Simulation summary

When V7Ge [Pm-3, No. 200] is calculated with r2SCAN, the superconducting energy gap is 0.99 meV, the spread in the pairing gap Δ is 26 %, the λL is 91 nm, the coherence length ξ is 25 nm, the electronic specific heat coefficient γ including electron-phonon enhancement is 33 mJ/(K² mol of formula units) and the sum of the spin-up and spin-down DOS at the Fermi energy is 1.05 per eV per atom. When HfAu3 [Pmmn, No. 59] is calculated with r2SCAN, the superconducting energy gap is 0.019 meV, the λL is 49 nm, the coherence length ξ is 5000 nm, the electronic specific heat coefficient γ including electron-phonon enhancement is 5.2 mJ/(K² mol of formula units), the sum of the spin-up and spin-down DOS at the Fermi energy is 0.40 per eV per atom and the plasma frequency ωp is 4.8 eV. We ran r2SCAN on A15 Mo3Ga and found that its superconducting energy gap is 0.10 meV, its λL is 54 nm, its coherence length ξ is 700 nm, its electronic specific heat coefficient γ including electron-phonon enhancement is 6.1 mJ/(K² mol of formula units), its sum of the spin-up and spin-down DOS at the Fermi energy is 0.45 per eV per atom and its plasma frequency ωp is 4.3 eV. When BaSrGa2Ge2 [P6_3/mmc, No. 194] is calculated with r2SCAN, the superconducting energy gap is 1.1 meV, the spread in the pairing gap Δ is 37 %, the λL is 90 nm, the coherence length ξ is 46 nm, the electronic specific heat coefficient γ including electron-phonon enhancement is 11 mJ/(K² mol of formula units) and the sum of the spin-up and spin-down DOS at the Fermi energy is 0.38 per eV per atom. When Cu15Si4-type Li15Ge4 is calculated with r2SCAN, the superconducting energy gap is 0.14 meV, the spread in the pairing gap Δ is 14 %, the λL is 140 nm, the coherence length ξ is 220 nm, the electronic specific heat coefficient γ including electron-phonon enhancement is 26 mJ/(K² mol of formula units) and the sum of the spin-up and spin-down DOS at the Fermi energy is 0.40 per eV per atom. When L21 MgNi2Sb is calculated with PBEsol with spin–orbit coupling, the superconducting energy gap is 0.16 meV, the spread in the pairing gap Δ is 110 %, the λL is 44 nm, the coherence length ξ is 560 nm, the electronic specific heat coefficient γ including electron-phonon enhancement is 6.1 mJ/(K² mol of formula units) and the sum of the spin-up and spin-down DOS at the Fermi energy is 0.42 per eV per atom. We ran r2SCAN on Ti2P [P-62m, No. 189] and found that its superconducting energy gap is 0.96 meV, its spread in the pairing gap Δ is 49 %, its λL is 110 nm, its coherence length ξ is 26 nm, its electronic specific heat coefficient γ including electron-phonon enhancement is 8.3 mJ/(K² mol of formula units) and its sum of the spin-up and spin-down DOS at the Fermi energy is 0.70 per eV per atom. We ran r2SCAN on WMo3 [R-3m] and found that its superconducting energy gap is 0.036 meV, its λL is 28 nm, its coherence length ξ is 3800 nm, its electronic specific heat coefficient γ including electron-phonon enhancement is 6.5 mJ/(K² mol of formula units), its sum of the spin-up and spin-down DOS at the Fermi energy is 0.50 per eV per atom and its plasma frequency ωp is 8.2 eV. We ran r2SCAN on Nb2BN [Cmcm, No. 63] and found that its superconducting energy gap is 0.52 meV, its spread in the pairing gap Δ is 230 %, its λL is 52 nm, its coherence length ξ is 150 nm, its electronic specific heat coefficient γ including electron-phonon enhancement is 4.2 mJ/(K² mol of formula units) and its sum of the spin-up and spin-down DOS at the Fermi energy is 0.28 per eV per atom. When Bi4InSe7 [P-3m1, No. 164] is calculated with PBEsol with spin–orbit coupling, the superconducting energy gap is 4.2 meV, the spread in the pairing gap Δ is 47 %, the λL is 210 nm, the coherence length ξ is 2.8 nm, the electronic specific heat coefficient γ including electron-phonon enhancement is 86 mJ/(K² mol of formula units) and the sum of the spin-up and spin-down DOS at the Fermi energy is 0.73 per eV per atom.